DFT results

CdAlSbO [Cm]; PBEsol; conventional cell volume (8 atoms): 176.5 Å³